Computed values

With r2SCAN shifted to the HSE06 gap, we obtain for monoclinic AuAgO₂ (P2₁/c) a theoretical onset–gap separation (E_onset − E_gap) of 0.28 eV, a lowest photon energy with direct absorption coefficient α_dir ≥ 10 μm⁻¹ of 2.57 eV, a direct contribution to the absorption coefficient at 589 nm of 1.5 per μm and an ideal PCE at 0.5 μm absorber thickness (direct transitions only) of 17.2 %.
Calculations on Sc4In3N7 (I4/mmm) with PBEsol yield an effective mass of electrons of 0.29 mₑ.
With r2SCAN, we obtain for tetragonal Ir₂VNbCa (I4̄m2) a net magnetization of 0.05 μB/atom.
Calculations on hexagonal Al₂Ti₆Ge (P6̄2m) with r2SCAN yield a Vzz at the Al nucleus of 3.33 ×10²¹ V/m², a quadrupole asymmetry parameter for aluminum of 0.02, a magnitude of CQ(Al) of 11.8 MHz, a highest zero-field quadrupole resonance frequency of the Al nuclei of 3.54 MHz, a Vzz at the Ge nucleus of -0.70 ×10²¹ V/m² and a quadrupole asymmetry parameter for germanium of 0.08.